First-principles data

| Crystal | Space group | Functional | Result |
|---|---|---|---|
| In2CuO4 | I4/mmm, No. 139 | GGA-PBEsol | cell volume (14 atoms) 159.9 Å³ |
| PbPtF6 | R-3m, No. 166 | HSE | cell volume (hexagonal axes, Z = 3) 335.8 Å³ |
| wurtzite boron phosphide | P63mc, No. 186 | GGA-PBEsol | cell volume (Z = 2) 46.19 Å³; volume per atom 11.55 Å³ |
| Ca2Hf9P12 | C2/m, No. 12 | r²SCAN | cell volume 919.5 Å³; number of atoms in the cell 46 |
| Ba2Pd7Al12 | P-6, No. 174 | r²SCAN | cell volume 375.5 Å³; number of formula units Z 1; volume per atom 17.88 Å³ |
| In2SnS | R-3m | GGA-PBEsol | cell volume (hexagonal axes) 295.4 Å³; number of atoms in the cell 12 |
| AgTiNbO5 | P21/m, No. 11 | r²SCAN | cell volume 221.3 Å³; number of formula units Z 2; volume per atom 13.83 Å³ |
| Mo | Im-3m | PBE+D3 | cell volume 30.68 Å³; number of atoms in the cell 2 |